compound, space group, theory, onset of direct absorption at 1 per μm [eV], theoretical onset above band gap [eV], onset of direct absorption at 10 per μm [eV], direct absorption at 589 nm [per μm], efficiency of an ideal solar cell 0.5 μm thick by direct absorption [%]
Pb(IO3)2 (lead iodate), "P2_1/c, no. 14", r2SCAN shifted to the HSE06 gap, 4.60, 0.06, 4.76, 0.00, 0.0
olivine-type Mg2SiSe4, -, r2SCAN shifted to the HSE06 gap, 3.62, 0.55, 4.14, 0.00, 0.8
C6H9ClN2O6S, "P2_1, no. 4", r2SCAN+rVV10 shifted to the HSE06 gap, 5.19, 0.11, 5.27, 0.00, 0.0
Cs(C2HO4)(C2H2O4)·2H2O, "P-1, no. 2", r2SCAN+rVV10 shifted to the HSE06 gap, 5.14, 0.27, 6.35, 0.00, 0.0